Computed values

Mg3HfPt4 (Pmma)
functional: r2SCAN meta-GGA
ε″ (interband, 0.5 eV): 41
ε″ (interband, 0.75 eV): 59
ε″ (interband, 1 eV): 51
ε″ (interband, 1.25 eV): 35
ε″ (interband, 1.5 eV): 30
ε″ (interband, 2 eV): 19

BaYPt2Zn2 (P-3m1)
functional: r2SCAN meta-GGA
ε″ (interband, 0.5 eV): 36
ε″ (interband, 0.75 eV): 26
ε″ (interband, 1 eV): 23
ε″ (interband, 1.25 eV): 21
ε″ (interband, 1.5 eV): 18
ε″ (interband, 2 eV): 15

Hf2MoB2 (P4/mbm)
functional: r2SCAN meta-GGA
ε″ (interband, 0.5 eV): 45
ε″ (interband, 0.75 eV): 36
ε″ (interband, 1 eV): 31
ε″ (interband, 1.25 eV): 28
ε″ (interband, 1.5 eV): 20
ε″ (interband, 2 eV): 13

ScGa3Al2 (Cmmm)
functional: r2SCAN meta-GGA
ε″ (interband, 0.5 eV): 156
ε″ (interband, 0.75 eV): 84
ε″ (interband, 1 eV): 65
ε″ (interband, 1.25 eV): 57
ε″ (interband, 1.5 eV): 49
ε″ (interband, 2 eV): 41

Sr2NiCu3Si2 (P3m1)
functional: r2SCAN meta-GGA
ε″ (interband, 0.5 eV): 39
ε″ (interband, 0.75 eV): 28
ε″ (interband, 1 eV): 15
ε″ (interband, 1.25 eV): 9.6
ε″ (interband, 1.5 eV): 14
ε″ (interband, 2 eV): 9.0

Sc6Ag5Zn (Cmmm)
functional: r2SCAN meta-GGA
ε″ (interband, 0.5 eV): 64
ε″ (interband, 0.75 eV): 20
ε″ (interband, 1 eV): 9.2
ε″ (interband, 1.25 eV): 10
ε″ (interband, 1.5 eV): 8.7
ε″ (interband, 2 eV): 7.1

EuZn2P2 (P-3m1)
functional: r2SCAN meta-GGA
ε″ (interband, 3 eV): 9.7
ε″ (interband, 5 eV): 14

MoRu3 (Pmm2)
functional: r2SCAN meta-GGA
ε″ (interband, 3 eV): 32
ε″ (interband, 5 eV): 12

Zr6Sb2P (P-62m)
functional: r2SCAN meta-GGA
ε″ (interband, 0.5 eV): 36
ε″ (interband, 0.75 eV): 36
ε″ (interband, 1 eV): 32
ε″ (interband, 1.25 eV): 35
ε″ (interband, 1.5 eV): 36
ε″ (interband, 2 eV): 25

La5RhAu2 (Pbam)
functional: r2SCAN meta-GGA
ε″ (interband, 3 eV): 8.2
ε″ (interband, 5 eV): 7.0

AuZn5Ga2 (Cm)
functional: r2SCAN meta-GGA
ε″ (interband, 0.5 eV): 95
ε″ (interband, 0.75 eV): 64
ε″ (interband, 1 eV): 51
ε″ (interband, 1.25 eV): 38
ε″ (interband, 1.5 eV): 29
ε″ (interband, 2 eV): 25

Sc2Ni2Si (C2/c)
functional: r2SCAN meta-GGA
ε″ (interband, 0.5 eV): 84
ε″ (interband, 0.75 eV): 54
ε″ (interband, 1 eV): 35
ε″ (interband, 1.25 eV): 23
ε″ (interband, 1.5 eV): 22
ε″ (interband, 2 eV): 17